Calculated properties

1. TbRbSe2 (R-3m): rVV10 conventional cell volume (hexagonal axes, Z = 3) 375.6 Å³
2. Si2Se (P21/m): BEEF-vdW cell volume 147.4 Å³, number of formula units Z 2, volume per atom 24.57 Å³
3. Bi2Pb3Ca8K2 (I4/mmm): PBE unit cell volume 1168 Å³, number of atoms in the cell 30
4. ZnCdCa2Se4 (Amm2): PET-MAD-S 1.6 (machine-learned potential) cell volume 483.9 Å³, number of atoms in the cell 16
5. Mn7Si2B6 (Cmmm): r²SCAN cell volume 801.0 Å³, number of atoms in the cell 90
6. Pd3W (I4/mmm): PET-OMat-S (machine-learned potential) unit cell volume 120.8 Å³, number of atoms in the cell 8, volume per atom 15.10 Å³
7. Al5TaTi2 (Pmm2): MACE-MPA-0 (machine-learned potential) unit cell volume 128.2 Å³, number of formula units Z 1
8. Li2AuTi (P4/mmm): PBEsol volume of the unit cell (Z = 1) 61.65 Å³
9. RbCsO2 (C2221): PBEsol volume of the unit cell 374.8 Å³, number of formula units Z 4, volume per atom 23.43 Å³
10. U2CeRb2S6 (C2/m): r2SCAN+rVV10 volume of the unit cell (22 atoms) 684.2 Å³, volume per atom 31.10 Å³
11. LiN4H12B (Pca21): r2SCAN+rVV10 volume of the unit cell 552.2 Å³, number of atoms in the cell 72, volume per atom 7.670 Å³
12. Ti4CuNi2Pt (P4mm): PBEsol unit-cell volume 109.8 Å³, number of atoms in the cell 8
13. Ag3Ni (P63/mmc): vdW-DF2 unit-cell volume (Z = 2) 143.2 Å³, volume per atom 17.90 Å³
14. NaReO3 (P21/m): r²SCAN conventional cell volume 219.4 Å³, number of atoms in the cell 20
15. NbW5 (P-1): r²SCAN unit-cell volume 97.19 Å³, number of atoms in the cell 6
16. AlB2-type zirconium diboride: PBE conventional cell volume (3 atoms) 30.87 Å³
17. MgCdO2 (P-4m2): PBEsol conventional cell volume 55.46 Å³, number of atoms in the cell 4
18. 8H-silicon carbide (P63mc): r2SCAN+D3(BJ)-ATM volume of the unit cell (Z = 8) 164.1 Å³, volume per atom 10.26 Å³
19. Li3GaAs2Mo2O14 (P-1): PBE unit-cell volume 260.6 Å³, number of formula units Z 1
20. RhAl3O6 (Pc): r²SCAN unit cell volume 181.2 Å³, number of formula units Z 2, volume per atom 9.060 Å³
21. α-zinc thioaluminate: r²SCAN unit cell volume 1005 Å³, number of atoms in the cell 56
22. C24H24Cu2N6O12 (P-1): r2SCAN+rVV10 unit cell volume (68 atoms) 606.6 Å³
23. CuRh2Sb (Fm-3m): r²SCAN unit cell volume (Z = 4) 234.1 Å³
24. PbIr (Pm-3m): PBEsol cell volume V (2 atoms) 37.55 Å³, volume per atom 18.77 Å³